formula; symmetry; measured; theory; result
Ca2IrN2; I4/mmm; -; DFT (r2SCAN); "Néel temperature TN 45 K; magnetic transition temperature (MFA) 60 K"
NiF3; C2/m; -; r²SCAN+U+rVV10; "Néel temperature TN 13 K; magnetic transition temperature (MFA) 32 K; asymptotic Curie temperature -23 K; spin wave (SW) bandwidth WSW 19 meV; spin-wave velocity along the fastest direction 5.4 km s⁻¹; minimum magnon velocity v_min 0.61 km s⁻¹"
CaRuO4; I41/amd; -; DFT (r2SCAN); "Néel temperature TN 40 K; magnetic transition temperature (MFA) 78 K; asymptotic Curie temperature -89 K"
Gd2GeB2O8; Pbcn; -; DFT (r2SCAN); "Néel temperature TN 1.8 K; magnetic transition temperature (MFA) 2.6 K; asymptotic Curie temperature -1.4 K; spin wave (SW) bandwidth WSW 0.23 meV; spin-wave velocity along the fastest direction 0.075 km s⁻¹; minimum magnon velocity v_min 0.05 km s⁻¹"
Sr2YCu2AlO7; Ima2; -; DFT (r2SCAN); "Néel temperature TN 216 K; magnetic transition temperature (MFA) 371 K; asymptotic Curie temperature -323 K; spin wave (SW) bandwidth WSW 423 meV; spin-wave velocity along the fastest direction 130 km s⁻¹"
La5Co2Cu2; Ima2; -; DFT (r2SCAN); "Néel temperature TN 19 K; magnetic transition temperature (MFA) 44 K; asymptotic Curie temperature 20 K; spin wave (SW) bandwidth WSW 98 meV"
NiVO3; P-1; Néel temperature 153 K (triclinic distorted corundum), Curie-Weiss temperature -129.5 K (triclinic distorted ilmenite, dc susceptibility); DFT (r2SCAN); "Néel temperature TN 211 K; magnetic transition temperature (MFA) 309 K; asymptotic Curie temperature -51 K; spin wave (SW) bandwidth WSW 219 meV; spin-wave velocity along the fastest direction 25 km s⁻¹"
La2CoPtO6; R-3; -; r²SCAN+U; "Néel temperature TN 20 K; magnetic transition temperature (MFA) 26 K; asymptotic Curie temperature -23 K; spin wave (SW) bandwidth WSW 5.1 meV; spin-wave velocity along the fastest direction 3.1 km s⁻¹"